Pnma Ni2Si(001) on Cmc21 BaZnF4(010)
functional: r2SCAN+rVV10
shortest nearest-neighbor distance across the interface: 1.92 Å
interfacial dipole energy: 1.36 eV

CsCuAmS3 (Cmcm, orthorhombic)
functional: r2SCAN+rVV10
m(Cu): -0.24 Bohr magnetons
m(Am): 5.57 Bohr magnetons

BaCdSbF (P4/nmm, tetragonal)
functional: r2SCAN + SOC
remark: The undoped crystal's own electrons and holes change the coefficient by 10 μV/K or more up to 10¹⁹ per cm³ at 600 K and up to 10¹⁹ at 900 K, and the second set's often at heavier doping and lower temperature too. Those values, of which some even have their sign reversed, hang on the gap, and on giving electrons and holes the same relaxation time. r2SCAN usually makes a gap too narrow. HSE06 gives these bands a gap of 0.65 eV
intrinsic σ/τ at 300 K: 0.0016 ×10¹⁸ per Ω m s
intrinsic σ/τ at 600 K: 0.15 ×10¹⁸ per Ω m s
intrinsic σ/τ at 900 K: 0.84 ×10¹⁸ per Ω m s

Zr3Co (Cmcm, orthorhombic)
functional: r2SCAN meta-GGA
principal EFG component Vzz at the Co site: 7.57 ×10²¹ V/m²
asymmetry parameter of the electric field gradient at Co: 0.09
absolute value of eQV_zz/h at the cobalt nucleus: 76.9 MHz
highest ν_NQR(Co): 16.5 MHz

K2ReO4 (C2/m, monoclinic)
functional: r2SCAN meta-GGA
convex hull distance ΔE_hull: 33 meV per atom
crystal binding energy relative to isolated atoms: 4.88 eV per atom
density: 4.28 g/cm^3
formation energy with SOC: -1.926 eV per atom

Ta5Ru6Pt (Immm), (010) surface, 10.2 Å film
functional: BEEF-vdW
theoretical Eg: 0.00 eV

PbInBrF2 (P2_1/m, monoclinic)
functional: r2SCAN+rVV10
m*h,a: 1.4 m₀
hole effective mass along the b axis: 2.2 m₀
mh* (⊥ ab plane): 47 m₀

La2Ni4GeP3 (P4mm, tetragonal)
functional: r2SCAN meta-GGA
ε2^inter(3 eV): 11
ε2^inter(5 eV): 9.8